DFT results

Fe3Ir5 (space group Cmmm) / r²SCAN / chroma C* 1 / lightness L* 88 / redness a* -1 / yellowness b* 1 / least plasma energy over polarisations 3.05 eV / ratio of the second-greatest to the greatest of the three principal plasma energies 0.86